Q: What does r2SCAN with HSE06 band edges give for an oxygen monovacancy in orthorhombic SbP5O14 in Pnma (site 8d at 0.12 0.5 0.68) (remark: further charges may be stable)?
A: The E(2+/0) - E_VBM is 2.92 eV, the E_CBM - E(2+/0) is 3.41 eV, the E(0/2-) - E_VBM is 3.94 eV and the E_CBM - E(0/2-) is 2.38 eV.

Task: estimate the r2SCAN meta-GGA result for jeppeite (K2Ti6O13) (at 300 K).
Answer: lattice thermal conductivity (k_L) 4.2 W/mK, lattice thermal conductivity without isotope scattering 4.2 W/mK, lattice thermal conductivity at a grain size of 100 nm 3.3 W/mK, lattice contribution to the thermal diffusivity 1.7 mm²/s, volumetric specific heat at constant volume 2.47 MJ/(m³ K) and anharmonic phonon line width in % of frequency (heat-capacity-weighted average) 2.9
In the lab, it shows a thermal conductivity of 3.52 W/(m K) (ceramic, 300 K, 2.2% porosity).

Task: estimate the r2SCAN meta-GGA result for Sr2Mg3Zn in R-3m (remark: metallic, and in good metals electrons carry most of the heat).
Answer: Pugh's ductility index (B/G) 1.66, longitudinal acoustic velocity 4.19 km/s, speed of sound (transverse waves) 2.42 km/s, Debye velocity 2.69 km/s, θ_Debye 261 K and minimal lattice thermal conductivity (k_min) 0.53 W/mK

Q: What does GW (G0W0@r2SCAN) give for langasite-type Ba3Ga3TaSi2O14?
A: The calculated band gap is 6.45 eV.

Q: What does r2SCAN meta-GGA give for tetragonal Ba2AgAl3Ge4 in P-4m2?
A: The electric field gradient V_zz at Ba is -3.02 ×10²¹ V/m², the EFG asymmetry parameter η at the Ba site is 0.67, the magnitude of e²qQ/h at the Ba site is 17.3 MHz, the highest nuclear quadrupole resonance frequency of barium is 9.25 MHz, the electric field gradient V_zz at Ag is -2.00 ×10²¹ V/m² and the EFG asymmetry parameter η at the Ag site is 0.00.

Q: What does r2SCAN meta-GGA give for trigonal TaCr3Ga2C2 in P3m1?
A: The on-site magnetic moment m_Ta is -0.07 Bohr magnetons.

Task: estimate the r2SCAN+rVV10 result for orthorhombic La5RuTe2 in Pbam.
Answer: CIE L* 74, redness (a*) 0.00, CIE 1976 b* coordinate 11 and CIELAB chroma C* 11

Q: What does r2SCAN meta-GGA give for cubic Ba2CuTaO6 in Fm-3m?
A: The vibrational contribution to the free energy at 50 K is 55 meV per atom, the vibrational contribution to the free energy at 100 K is 53 meV per atom, the vibrational contribution to the free energy at 200 K is 42 meV per atom, the vibrational contribution to the free energy at 298 K is 23 meV per atom, the vibrational contribution to the free energy at 600 K is -75 meV per atom and the vibrational contribution to the free energy at 1000 K is -262 meV per atom.

Q: What does r2SCAN meta-GGA give for rhombohedral PbCd4SeTe4 in R3m?
A: The CBM effective mass is 0.33 m0.

Task: estimate the r2SCAN meta-GGA result for tetragonal La2Pd4Ge3P in P-4m2.
Answer: electric field gradient V_zz at La -1.97 ×10²¹ V/m², EFG asymmetry parameter η at the La site 0.39, magnitude of e²qQ/h at the La site 9.80 MHz, highest nuclear quadrupole resonance frequency of lanthanum 2.07 MHz, electric field gradient V_zz at P -3.95 ×10²¹ V/m² and EFG asymmetry parameter η at the P site 0.00

Q: What does SevenNet-l3i5 (machine-learned potential) give for monoclinic Nb4TaW in P2/m?
A: The volume per atom is 18.1 Å3/atom.

Task: estimate the r2SCAN with HSE06 band edges result for the ZrGa/4H-SiC(0001) contact (remark: this method failed its lab check).
Answer: Schottky barrier to the conduction band 0.95 eV and Schottky barrier to the valence band 2.19 eV